Simulation summary

According to r2SCAN meta-GGA, Sc2Fe17C2 (space group C2/m) has a net magnetic moment μ of 2.00 μB/atom. According to r2SCAN+U, MnVF5 (space group Immm) has a net magnetic moment μ of 0.00 μB/atom. At the r2SCAN meta-GGA level, TlCuGaF6 (space group C2) shows a net magnetic moment μ of 0.11 μB/atom. According to r2SCAN meta-GGA, Mo3Mn (space group Pm-3n) has a net magnetic moment μ of 0.00 μB/atom.